Simulation summary

r2SCAN gives YScPTe (R3m) a daylight transmittance of a 10 nm film of 44 %, a width of the hyperbolic region of 0.48 eV and a mean interband ε″ (800–2500 nm) of 3.4. r²SCAN+rVV10 with HSE06 band edges predicts that PrOBr(001) (P4/nmm) with a NaF(100) (Fm3̄m) overlayer (remark: 4f levels left out) has a ΔE_v (NaF relative to PrOBr) of -0.75 eV and a ΔE_c (NaF relative to PrOBr) of 2.71 eV. r²SCAN+U predicts that Sr₂CoReO₆ (P2₁/c, no. 14) has a C11 of 231 GPa, a C12 of 102 GPa, a C13 of 125 GPa, a C22 of 220 GPa, a C23 of 112 GPa and a C33 of 203 GPa. HSE06 gives the (103) facet of Ag₃Ga₂AlSe₆ (I4̄, no. 82) (outermost layer 3 Se, subsurface GaAl₂, from the bulk band edges) an E_vac − E_CBM of 4.52 eV.